Computed values

rutile germanium dioxide in P42/mnm, vacancy-Si pair (v_Ge–Si_Ge) by r2SCAN (remark: Si_Ge–v_Ge can rearrange into a lower defect; v_Ge can rearrange into a lower defect) -> binding energy (positive if they attract) (Si_Ge(0) + v_Ge(-2) → Si_Ge–v_Ge(-2)) 0.23 eV, binding energy (positive if they attract) (Si_Ge(0) + v_Ge(-3) → Si_Ge–v_Ge(-3)) 0.18 eV